Within DFT (r2SCAN), tetragonal Pd$_{12}$La (No. 139) is found to have an interband ε2 (0.5 eV) of 107, an interband ε2 (0.75 eV) of 65, an interband ε2 (1 eV) of 39, an interband ε2 (1.25 eV) of 32, an interband ε2 (1.5 eV) of 28 and an interband ε2 (2 eV) of 19.
Within DFT (r2SCAN), a (001) slab of tetragonal Co$_{4}$Fe$_{3}$Si (No. 139) (terminated by a half-occupied layer of FeSi over 2 Co) is found to have an outer atoms move out from slab middle (Fe) of -0.10 Å and an outer atoms move out from slab middle (Si) of -0.21 Å.
Within DFT (PBEsol), the neutral Ga self-interstitial in tetragonal GaZn$_{3}$Pd$_{4}$Ba$_{2}$ (No. 115) (30-atom supercell) is found to have a density of states within about 0.4 eV of the Fermi level of 0.454 states/eV per atom.
Within DFT (r2SCAN), tetragonal CsLuB$_{4}$H$_{16}$ (No. 88) is found to have a nearest neighbours (B–H) of 1.20 Å, a nearest neighbours (Lu–H) of 2.24 Å and a nearest neighbours (Cs–H) of 3.15 Å.
monoclinic Li$_{5}$NaBr$_{6}$ (No. 12) was studied in hybrid DFT (HSE06), where its calculated band gap equals 6.00 eV.
monoclinic ZrMnSrN$_{3}$ (No. 11) was studied in r²SCAN + SOC, where its magnetic anisotropy constant equals 0.69 MJ/m³ and its magnetic anisotropy energy equals 0.40 meV per magnetic atom.
Within DFT (r2SCAN), Y3Sc2Al3O12 (Ia-3d) (at 300 K) is found to have a frequency below which heat is carried (50%) of 60 cm-1 and a frequency below which heat is carried (90%) of 180 cm-1.
Ba3Mg2As4 (C2/m) (at 6 GPa) was studied in PET-OMAD-S+D3(BJ) (machine-learned potential) (remark: without LO-TO splitting), where its top optical phonon equals 312 cm⁻¹.
Within r²SCAN+U, Cu4OF5 (P2/c) is found to have a volume of 11.5 Å³ per atom.
An Ag dopant on a Hg site in tetragonal HgLiCsTe$_{2}$ (No. 119) (growth conditions giving the lowest defect formation energy) was studied in r²SCAN+rVV10 with HSE06 band edges (remark: further charges may be stable), where its formation energy with Fermi level in mid gap equals -0.03 eV.
Within DFT (r2SCAN), orthorhombic Ir$_{2}$GeSi (No. 31) is found to have a field gradient Vzz (Ge) of -8.35 ×10²¹ V/m², a field gradient's asymmetry (Ge) of 0.13, a quadrupole coupling size (Ge) of 39.6 MHz, a highest NQR line (Ge) of 6.59 MHz, a field gradient Vzz (Si) of -2.92 ×10²¹ V/m² and a field gradient's asymmetry (Si) of 0.33.
rhombohedral TaZr$_{3}$Ca$_{4}$N$_{8}$ (No. 166) was studied in DFT (r2SCAN), where its elastic constant (C11) equals 398 GPa, its elastic constant (C12) equals 92.1 GPa, its elastic constant (C13) equals 80.6 GPa, its elastic constant (C33) equals 363 GPa, its elastic constant (C44) equals 126 GPa and its elastic constant (C14) equals -5.9 GPa.
YFe4Al (F-43m) was studied in DFT (r2SCAN), where its bulk modulus equals 81 GPa.
Within HSE06 + SOC, the interface of In$_{0.375}$Ga$_{0.625}$As$_{0.6875}$Sb$_{0.3125}$ with Al$_{x}$Ga$_{1-x}$Sb (x = 0.6875), (001) orientation, at the in-plane lattice constant of InAs is found to have an electron barrier from the first layer into the second of 1.10 eV, a hole barrier from the first layer into the second of 0.0137 eV, a calculated first layer's gap of 0.188 eV and a calculated second layer's gap of 1.30 eV.
orthorhombic Ga$_{10}$NiLa$_{3}$ (No. 47) was studied in DFT (r2SCAN), where its electrons per atom (filled shells, Ga 4s) equals 1.0, its band centre from the Fermi level (filled shells, Ga 4s) equals -6.82 eV, its electrons per atom (filled shells, Ga 4p) equals 2.1 and its band centre from the Fermi level (filled shells, Ga 4p) equals -3.10 eV.
Within r²SCAN + SOC, hexagonal YRbTe$_{2}$ (No. 194) is found to have a undoped conductivity over relaxation time (a, 900 K) of 0.0022 ×10¹⁸ per Ω m s.
CaYRhPt (P4mm) was studied in DFT (r2SCAN), where its states at Fermi level with spin-orbit coupling equals 0.21 per eV per atom and its cohesive energy with spin-orbit coupling equals 5.01 eV/atom.
Within DFT (r2SCAN), CuCr4SnSe8 (F-43m) is found to have a shear modulus of 25.4 GPa, a Young's modulus of 67.8 GPa, a Poisson ratio of 0.34, a density of 5.54 g/cm³, a hydrostatic bulk modulus of 69.4 GPa and a universal anisotropy index of 0.23.
Within DFT (r2SCAN), HgZnSn2Sb4 (I-4) (at 4.5 GPa) is found to have a lowest optical phonon at the zone centre (negative if imaginary) of 21.98 cm⁻¹.
P-type conduction in monoclinic MoTmO$_{4}$Cl (No. 12) was studied in r²SCAN + SOC, where its highest power factor over relaxation time (300 K) equals 27 ×10¹⁰ W/(m K² s), its highest power factor over relaxation time (600 K) equals 36 ×10¹⁰ W/(m K² s) and its highest power factor over relaxation time (900 K) equals 41 ×10¹⁰ W/(m K² s).
Within DFT (r2SCAN), tetragonal RuK$_{2}$O$_{2}$ (No. 111) is found to have a density of 2.73 g/cm³, an energy above competing phases of 98 meV/atom and a cohesive energy of 3.91 eV/atom.
Within DFT (r2SCAN), La4Ru4Si3Ge (I4mm) (remark: without LO-TO splitting) is found to have a top optical phonon of 353 cm⁻¹.
A missing N atom in monoclinic KC$_{3}$O$_{4}$N$_{3}$ (No. 12) (chemical potentials from equilibrium with the compound's decomposition products, position 8j, (x, y, z) = (0.11, 0.26, 0.79)) was studied in r²SCAN with HSE06 band edges, where its formation energy with Fermi level at valence band top (charge 0) equals 0.88 eV and its formation energy with Fermi level at valence band top (charge -1) equals 2.14 eV.
Within DFT (r2SCAN), hexagonal In$_{3}$PdRhTi$_{3}$ (No. 174) is found to have a states at the Fermi level per eV per atom of its element (Ti 3d) of 1.26, a states at the Fermi level per eV per atom of its element (Rh 4d) of 0.59, a states at the Fermi level per eV per atom of its element (Pd 4d) of 0.26, a states at the Fermi level per eV per atom of its element (In 5s) of 0.044 and a states at the Fermi level per eV per atom of its element (In 5p) of 0.20.
Within DFT (r2SCAN), orthorhombic CuAgB$_{2}$Se$_{4}$ (No. 17) is found to have a lattice thermal conductivity in its best direction at 300 K by the Boltzmann equation in r2SCAN of 1.02 W/(m K).
Within r²SCAN+rVV10, DyH$_{2}$(111)/AgGaTe$_{2}$(101) (remark: this method failed a lab check: work of separation) is found to have a work of separation of 1.20 J/m².
hexagonal Co$_{4}$Hf$_{2}$P$_{3}$ (No. 189) was studied in DFT (r2SCAN), where its nearest neighbours (Co–P) equals 2.10 Å and its nearest neighbours (Hf–P) equals 2.53 Å.
Within HSE06 + SOC, electron carriers in alpha-vanadium pentoxide is found to have a Seebeck coefficient at 900 K (doping 1e+18 per cm³) of -781 μV/K, a Seebeck coefficient at 900 K (doping 1e+19 per cm³) of -583 μV/K, a Seebeck coefficient at 900 K (doping 1e+20 per cm³) of -385 μV/K and a Seebeck coefficient at 900 K (doping 1e+21 per cm³) of -193 μV/K.
A (100) slab of tetragonal SmTe$_{2}$ (samarium ditelluride) (No. 129) (terminated by a half-occupied layer of SmTe$_{2}$ over SmTe$_{2}$) was studied in r²SCAN+rVV10, where its surface energy equals 0.71 J/m².
Within evGW@r²SCAN, orthorhombic SnMg$_{2}$Rb$_{4}$Si (No. 38) (in the unit cell of Cs$_{4}$Mg$_{2}$SnSi) is found to have a calculated band gap of 0.43 eV.
trirutile WCr$_{2}$O$_{6}$ (at T = 600 K) was studied in r²SCAN+U, where its lattice thermal conductivity equals 11 W/(m K), its isotopically pure lattice thermal conductivity equals 11 W/(m K), its lattice thermal conductivity in 100 nm grains equals 7.1 W/(m K), its lattice thermal diffusivity equals 3.2 mm²/s, its isochoric heat capacity equals 3.62 MJ/(m³ K) and its heat capacity weighted anharmonic linewidth percent of frequency equals 2.1.
tetragonal Al$_{3}$PAs$_{2}$ (No. 119) ((001) biaxial strain, ε = -2%) was studied in TPSS, where its volume equals 21.9 Å³ per atom.